rhombohedral alite (Ca₃SiO₅) was studied in DFT-r2SCAN, where its largest Pockels coefficient equals 0.88 pm/V, its largest n3r equals 4.77 pm/V and its largest n3r over the permittivity along the field equals 0.37 pm/V.
tetragonal Tl₂HgSiSe₄ (space group I4̄2m, #121) was studied in r2SCAN and r2SCAN+rVV10, where its largest Pockels coefficient equals 3.69 pm/V, its largest n3r equals 96.1 pm/V and its largest n3r over the permittivity along the field equals 4.01 pm/V.